intermetallic CoNi6Ga in No. 123; r²SCAN; maximum on-site magnetic moment: 2.09 μ_B; volume magnetization μ0M: 0.71 T; absolute value of the spin polarization at EF: 62 %; energy by which FM order is favored over the best competing order: 9 meV per magnetic atom
intermetallic SrAg4Sn in No. 216; r²SCAN; calculated minimum vertical band gap: 0.316 eV